DFT results

Calculations on MgAu2O3 (#182) with r²SCAN yield a bulk modulus B of 137 GPa.

With r2SCAN+rVV10, we obtain for SiSe2 (P21/c) a hole mass along the b-axis of 1.2 mₑ, an effective mass of holes along c* of 1.3 mₑ and a hole effective mass along the a axis of 3.1 mₑ.

With r2SCAN+U, we obtain for Ba2CrPuO6 (#225) a local magnetic moment on Cr of 2.45 Bohr magnetons and a local magnetic moment on Pu of -2.70 Bohr magnetons.

Calculations on Pd8Zn2Se (#123) with r²SCAN yield a real dielectric function ε_1(633 nm) of -10 and an imaginary dielectric function ε_2(633 nm) of 21.

Calculations on ordered Hf0.5Zr1.5Co (#42) with r²SCAN yield a largest sphere-integrated spin magnetisation of 0.83 Bohr magnetons and an energy of the most stable non-altermagnetic spin configuration with respect to the most stable altermagnetic one of -25 meV per magnetic atom.

With HSE, we obtain for LuWN3 (C2/m) a density ρ of 9.565 g/cm3, a ⟨d_NN⟩ of 1.934 Å, an a of 13.60 Å, a lattice constant b of 3.501 Å, a c of 5.859 Å and an interaxial angle β in the conventional cell of 93.92 degrees.

With r2SCAN+rVV10, we obtain for Si23.4K13Na6.9O56.7 glass (remark: a learned potential made the glass; the cells have voids) a density ρ of 2.38 g/cm3.

Calculations on CuMn2GeS4 (I-42m) (at 300 K) with r²SCAN yield a lattice thermal conductivity of 2.5 W/m-K, a lattice thermal conductivity κ_l in the absence of isotopic disorder of 2.5 W/m-K, a lattice thermal conductivity at a grain size of 100 nm of 1.8 W/m-K, a lattice heat diffusivity of 1.3 mm²/s, a volumetric specific heat at constant volume of 1.85 MJ/(m³ K) and an anharmonic phonon linewidth as a percentage of phonon frequency (weighted by heat capacity) of 3.7.